Calculated properties

* Rb2BiNpSe4 (P2/m), recoil-free γ-ray resonance absorption by neptunium-237: r2SCAN+rVV10 isomer shift (IS) at the Np site relative to NpAl2 24 mm/s
* TlNpH2Br8 (P-1), recoil-free γ-ray resonance absorption by neptunium-237: r2SCAN+rVV10 isomer shift (IS) at the Np site relative to NpAl2 -19 mm/s
* RbCdNpTe3 (P21/m), recoil-free γ-ray resonance absorption by neptunium-237: r2SCAN+rVV10 isomer shift (IS) at the Np site relative to NpAl2 24 mm/s
* Rb3NaNp3S8 (R-3m), 237Np Mössbauer spectrum: r2SCAN+rVV10 isomer shift (IS) at the Np site relative to NpAl2 -3 mm/s
* CsK2NpO4 (C2/m), recoil-free γ-ray resonance absorption by neptunium-237: r2SCAN isomer shift (IS) at the Np site relative to NpAl2 -31 mm/s
* SrPtNpO6 (P-31c), recoil-free γ-ray resonance absorption by neptunium-237: r2SCAN isomer shift (IS) at the Np site relative to NpAl2 -59 mm/s
* Rb4CaNp3O12 (Im-3m), 237Np Mössbauer spectrum: r2SCAN isomer shift (IS) at the Np site relative to NpAl2 -59 mm/s
* Rb3Tl2NpSe6 (C2/m), recoil-free γ-ray resonance absorption by neptunium-237: r2SCAN+rVV10 isomer shift (IS) at the Np site relative to NpAl2 -3 mm/s